DFT results

orthorhombic barium metasilicate; DFT (r2SCAN); average volume per atom 16.1 A^3/atom
W₃VTa₂ [P4/mmm]; DFT-PBEsol; lowest Γ-point phonon frequency excluding acoustic modes (imaginary reported as negative) 65.95 1/cm
Ta₂NpN₅ [Cmcm]; DFT (r2SCAN); hole effective mass along the a axis 0.75 m_0; effective mass of holes in the c direction 2.1 m_0; m*h,b 8.9 m_0
ZnCo₄Hf [F-43m]; DFT (r2SCAN); unscreened free-carrier plasma energy ħω_p 3.79 eV; position of the lowest plasmon resonance 16.11 eV; −ε′/ε″ (633 nm) 0.20; solar absorptivity of the opaque material 37 %; luminous transmittance of a 10 nm thick film 23 %; mean interband ε″ (800–2500 nm) 56
CoBO3 [R-3c]; r2SCAN+U; E_f -1.88 eV atom⁻¹
R-3m Ti₈C₅(0001)/Fm-3m BaS(100) junction; r2SCAN+rVV10 (remark: this method failed a lab check: work of separation); W_sep 1.28 J/m²
GaMnLaO₅ [Pbam]; r2SCAN+U shifted to the HSE06 gap; index of refraction along a at a wavelength of 589 nm 2.18; RI at 589 nm (along b) 2.35; refractive index nc at 589 nm 2.27
ZnCdSi₂P₄ [I-4]; r2SCANh; average volume per atom 20.0 A^3/atom